Q: What does DFT-r2SCAN give for V₃Al₂B₂ in Cmmm?
A: The ΔEf is -0.55 eV atom⁻¹.

Q: What does DFT-PBEsol give for Cu₂PbSeTe₂ in Cmc2₁?
A: The ΔEf is -0.08 eV atom⁻¹.

Task: estimate the PET-MAD-S 1.6 (machine-learned potential) result for InBi₃SSeTe₄ in Cm (remark: doubtful: it includes the strain energy of another functional's geometry).
Answer: ΔEf -0.34 eV atom⁻¹

Task: estimate the optB88-vdW result for a sheet of LaH2I in R-3m (1 layer) (remark: doubtful: it includes the strain energy of another functional's geometry).
Answer: ΔEf -1.10 eV atom⁻¹